Computed values

We ran hybrid DFT (HSE06) on BeSnPAs in I2$_1$2$_1$2$_1$ (remark: doubtful: it includes the strain energy of another functional's geometry) and found that its formation energy is -0.27 eV/atom.

When Fe(SeO4)F in P-1 is calculated with r2SCAN+U, the energy above hull is 0.0 meV/atom and the density is 3.88 g/cm³.